Simulation summary

Formula; Space group; Method; Remark; Result
rhombohedral Ni2OSe; R-3m; DFT-LDA; -; unit cell volume (hexagonal axes, 12 atoms) 134.4 Å³
tetragonal CuPdSc2; P4/mmm; r2SCAN meta-GGA; -; "unit cell volume 69.70 Å³; number of atoms in the cell 4"
β-CuPd; -; SCAN; -; unit cell volume (Z = 1) 26.06 Å³
ScYAl2N4; R3m; DFT (PBEsol); -; unit cell volume (hexagonal axes, 24 atoms) 251.8 Å³
orthorhombic CaGe; Cmcm; DFT (PBEsol); -; "unit cell volume 192.1 Å³; number of formula units Z 4"
tetragonal MnVSrP2; I-4m2; r2SCAN meta-GGA; doubtful; "unit cell volume 192.7 Å³; number of atoms in the cell 10; volume per atom 19.27 Å³"
LiMgCoH6; P4/nmm; r2SCAN meta-GGA; -; unit cell volume (Z = 2) 128.7 Å³
hexagonal Ti6InS8; P-6; r2SCAN meta-GGA; -; "unit cell volume (15 atoms) 266.1 Å³; volume per atom 17.74 Å³"